[revTPSS] trigonal Ba2CaH6 [P-3m1]: unit cell volume = 142.9 Å³, number of atoms in the cell = 9
[DFT-PBE] orthorhombic Hg4Cd4Se4Te3S [Imm2]: unit cell volume = 1027 Å³, number of formula units Z = 2
[DFT-PBEsol] Ni4AuIn [C2/m]: unit cell volume = 154.7 Å³, number of formula units Z = 2
[SevenNet-0 (machine-learned potential)] orthorhombic HfGeO4 [Cmmm]: unit cell volume = 134.4 Å³, number of atoms in the cell = 12
[DFT-r2SCAN] monoclinic CsK2TlF4 [Cm]: unit cell volume (16 atoms) = 356.2 Å³
[MACE-MPA-0 (machine-learned potential)] orthorhombic Y3Co3Ge [Cmcm]: unit cell volume (Z = 4) = 526.6 Å³
[DFT-r2SCAN] monoclinic Tl2Pt5S6 [P21/c]: unit cell volume = 546.3 Å³, number of formula units Z = 2
[SCAN] L12 HfRh3: unit cell volume = 58.64 Å³, number of formula units Z = 1